Q: What does DFT (r2SCAN) give for Y2Mn2C3 (C2/m)?
A: The formation energy relative to the convex hull is 59 meV/atom, the cohesive energy per atom is 5.68 eV/atom, the DOS at the Fermi level is 0.33 per eV per atom, the γ_band is 5.46 mJ/(mol K²) and the ρ is 5.98 g/cm^3.

Q: What does DFT (r2SCAN) give for Pd3Ni2Fe3 (Pmmm)?
A: The formation energy relative to the convex hull is 39 meV/atom, the cohesive energy per atom is 4.55 eV/atom, the DOS at the Fermi level is 0.54 per eV per atom, the γ_band is 10.24 mJ/(mol K²) and the ρ is 9.74 g/cm^3.

Task: estimate the r²SCAN+rVV10 result for MgY4Te5 (I4/m).
Answer: formation energy relative to the convex hull 90 meV/atom, cohesive energy per atom 4.59 eV/atom, DOS at the Fermi level 0.49 per eV per atom, γ_band 11.5 mJ/(mol K²), ρ 5.94 g/cm^3 and DFT+SOC formation energy -1.405 eV/atom

Q: What does DFT (r2SCAN) give for In2Mg5Si2 (Cmce)?
A: The formation energy relative to the convex hull is 77 meV/atom, the cohesive energy per atom is 2.61 eV/atom, the DOS at the Fermi level is 0.27 per eV per atom, the γ_band is 5.67 mJ/(mol K²) and the ρ is 3.55 g/cm^3.

Q: What does DFT (r2SCAN) give for Rh3La2Si5 (Ibam)?
A: The formation energy relative to the convex hull is 0.0 meV/atom, the cohesive energy per atom is 5.75 eV/atom, the DOS at the Fermi level is 0.49 per eV per atom, the γ_band is 11.5 mJ/(mol K²) and the ρ is 6.90 g/cm^3.

Q: What does DFT (r2SCAN) give for Pa2KCs2O7 (I4/mmm)?
A: The formation energy relative to the convex hull is 34 meV/atom, the cohesive energy per atom is 5.84 eV/atom, the DOS at the Fermi level is 0.43 per eV per atom, the γ_band is 12.2 mJ/(mol K²), the ρ is 6.33 g/cm^3 and the DFT+SOC formation energy is -2.982 eV/atom.

Task: estimate the DFT (r2SCAN) result for RhNiTe6 (R-3).
Answer: formation energy relative to the convex hull 107 meV/atom, cohesive energy per atom 3.12 eV/atom, DOS at the Fermi level 0.57 per eV per atom, γ_band 10.80 mJ/(mol K²), ρ 7.84 g/cm^3 and DFT+SOC formation energy -0.159 eV/atom

Task: estimate the DFT (r2SCAN) result for Sn3RhMg (C2/m).
Answer: formation energy relative to the convex hull 86 meV/atom, cohesive energy per atom 3.62 eV/atom, DOS at the Fermi level 0.31 per eV per atom, γ_band 3.60 mJ/(mol K²), ρ 6.99 g/cm^3 and DFT+SOC formation energy -0.233 eV/atom

Q: What does DFT (r2SCAN) give for Ga6ZnAg3 (P-3m1)?
A: The formation energy relative to the convex hull is 81 meV/atom, the cohesive energy per atom is 2.65 eV/atom, the DOS at the Fermi level is 0.28 per eV per atom, the γ_band is 6.6 mJ/(mol K²) and the ρ is 7.92 g/cm^3.

Task: estimate the DFT (r2SCAN) result for GaRhLa2 (P21/m).
Answer: formation energy relative to the convex hull 39 meV/atom, cohesive energy per atom 4.75 eV/atom, DOS at the Fermi level 0.74 per eV per atom, γ_band 6.96 mJ/(mol K²) and ρ 7.13 g/cm^3

Q: What does r²SCAN+U give for CuMnRuO6 (C2/c)?
A: The formation energy relative to the convex hull is 67 meV/atom, the DOS at the Fermi level is 0.13 per eV per atom, the γ_band is 2.88 mJ/(mol K²) and the ρ is 5.70 g/cm^3.

Task: estimate the DFT (r2SCAN) result for AcRuIrSi2 (I-4m2).
Answer: formation energy relative to the convex hull 0.0 meV/atom, cohesive energy per atom 6.25 eV/atom, DOS at the Fermi level 0.43 per eV per atom, γ_band 5.05 mJ/(mol K²), ρ 10.12 g/cm^3 and DFT+SOC formation energy -0.987 eV/atom

Task: estimate the DFT (r2SCAN) result for ScMg2Sn (P4/mmm).
Answer: formation energy relative to the convex hull 0.0 meV/atom, cohesive energy per atom 3.08 eV/atom, DOS at the Fermi level 0.35 per eV per atom, γ_band 3.28 mJ/(mol K²), ρ 4.07 g/cm^3 and DFT+SOC formation energy -0.404 eV/atom

Q: What does DFT (r2SCAN) give for Pd5IrMg6 (Cmmm)?
A: The formation energy relative to the convex hull is 0.0 meV/atom, the cohesive energy per atom is 3.83 eV/atom, the DOS at the Fermi level is 0.30 per eV per atom, the γ_band is 8.4 mJ/(mol K²), the ρ is 7.79 g/cm^3 and the DFT+SOC formation energy is -0.663 eV/atom.

Task: estimate the DFT (r2SCAN) result for Ni2LaSrSb2 (P-3m1).
Answer: formation energy relative to the convex hull 46 meV/atom, cohesive energy per atom 4.22 eV/atom, DOS at the Fermi level 0.32 per eV per atom, γ_band 4.56 mJ/(mol K²), ρ 6.60 g/cm^3 and DFT+SOC formation energy -0.862 eV/atom

Q: What does DFT (r2SCAN) give for Hf5Co4Pt (P4/mmm)?
A: The formation energy relative to the convex hull is 46 meV/atom, the cohesive energy per atom is 6.17 eV/atom, the DOS at the Fermi level is 0.55 per eV per atom, the γ_band is 13.0 mJ/(mol K²), the ρ is 13.38 g/cm^3 and the DFT+SOC formation energy is -0.534 eV/atom.

Q: What does DFT (r2SCAN) give for In2CoY5 (Pbam)?
A: The formation energy relative to the convex hull is 53 meV/atom, the cohesive energy per atom is 4.14 eV/atom, the DOS at the Fermi level is 0.52 per eV per atom, the γ_band is 9.84 mJ/(mol K²) and the ρ is 5.71 g/cm^3.

Task: estimate the DFT (r2SCAN) result for InRh2Sc (P4/mmm).
Answer: formation energy relative to the convex hull 13 meV/atom, cohesive energy per atom 5.24 eV/atom, DOS at the Fermi level 0.11 per eV per atom, γ_band 1.04 mJ/(mol K²) and ρ 9.31 g/cm^3

Q: What does DFT (r2SCAN) give for ZnAu2Ag (Cmmm)?
A: The formation energy relative to the convex hull is 36 meV/atom, the cohesive energy per atom is 2.92 eV/atom, the DOS at the Fermi level is 0.26 per eV per atom, the γ_band is 2.48 mJ/(mol K²), the ρ is 14.16 g/cm^3 and the DFT+SOC formation energy is -0.128 eV/atom.

Q: What does DFT (r2SCAN) give for TiNi4As2 (P42/mnm)?
A: The formation energy relative to the convex hull is 42 meV/atom, the cohesive energy per atom is 4.58 eV/atom, the DOS at the Fermi level is 0.70 per eV per atom, the γ_band is 11.55 mJ/(mol K²) and the ρ is 8.11 g/cm^3.

Q: What does DFT (r2SCAN) give for TiMn2S4 (Cm)?
A: The formation energy relative to the convex hull is 45 meV/atom, the cohesive energy per atom is 4.52 eV/atom, the DOS at the Fermi level is 0.12 per eV per atom, the γ_band is 1.89 mJ/(mol K²) and the ρ is 3.71 g/cm^3.

Task: estimate the DFT (r2SCAN) result for SnRuU (P-62m).
Answer: formation energy relative to the convex hull 0.0 meV/atom, cohesive energy per atom 5.41 eV/atom, DOS at the Fermi level 0.55 per eV per atom, γ_band 3.93 mJ/(mol K²), ρ 12.15 g/cm^3 and DFT+SOC formation energy -0.434 eV/atom
As measured, it has a Sommerfeld coefficient of 50.1 mJ/(mol K²) (Fe2P type).

Q: What does DFT (r2SCAN) give for rhombohedral trinickel diselenide (Ni3Se2)?
A: The formation energy relative to the convex hull is 0.0 meV/atom, the cohesive energy per atom is 4.09 eV/atom, the DOS at the Fermi level is 0.43 per eV per atom, the γ_band is 5.15 mJ/(mol K²) and the ρ is 7.46 g/cm^3.
In the lab, Ni3Se2 (R32) shows a density of 7.2 g/cm³ (rhombohedral, pycnometer).

Q: What does DFT (r2SCAN) give for AuAg4Pd (C2/m)?
A: The formation energy relative to the convex hull is 0.0 meV/atom, the cohesive energy per atom is 3.25 eV/atom, the DOS at the Fermi level is 0.25 per eV per atom, the γ_band is 3.54 mJ/(mol K²), the ρ is 12.06 g/cm^3 and the DFT+SOC formation energy is -0.085 eV/atom.